RbH2PO3Te (Cm) / GGA-PBEsol / cell volume V 277.6 Å³ / number of formula units Z 2 / volume per atom 17.35 Å³
TlBaPO4 (Pnma, orthorhombic) / HSEsol / cell volume V (Z = 4) 463.7 Å³
Sr-Ti-Ir-Al compound SrTiIr2Al (I-4m2, tetragonal) / r2SCAN meta-GGA / volume of the unit cell (Z = 2) 194.5 Å³ / volume per atom 19.45 Å³
Ge2ON2 (Cc, monoclinic) / r2SCAN meta-GGA / cell volume V 270.2 Å³ / number of formula units Z 4 / volume per atom 13.51 Å³
Ag2V3S6Te (P-62m, hexagonal) / r2SCAN meta-GGA / cell volume V 213.1 Å³ / number of formula units Z 1
CsGeBrCl2 (Cm, monoclinic) / PET-OMat-S (machine-learned potential) / unit-cell volume (Z = 2) 357.7 Å³ / volume per atom 35.77 Å³
CuInMn2O6 (copper indium manganese oxide) (C2/c, monoclinic) / PBE+U / volume of the conventional unit cell 486.8 Å³ / number of formula units Z 4
Gd11YAl20O48 (gadolinium yttrium aluminum oxide) (F222, orthorhombic) / r2SCAN meta-GGA / unit-cell volume (320 atoms) 3542 Å³ / volume per atom 11.07 Å³
Ti-Ta-Nb-Ru compound TiTaNb2Ru4 (Amm2, orthorhombic) / GGA-PBEsol / conventional cell volume 242.2 Å³ / number of atoms in the cell 16
Ta4Ge3P (C2, monoclinic) / GGA-PBEsol / cell volume V 270.8 Å³ / number of formula units Z 2
CoPtGe (cobalt platinum germanide) (F-43m, cubic) / HSE06 hybrid DFT (remark: doubtful: a missing or small moment may come from starting with too little spin, or none) / volume of the conventional unit cell 175.0 Å³ / number of atoms in the cell 12 / volume per atom 14.59 Å³
Mn-Cr-Ga compound MnCrGa (Fmm2, orthorhombic) / r2SCAN meta-GGA / cell volume V 141.4 Å³ / number of atoms in the cell 12 / volume per atom 11.78 Å³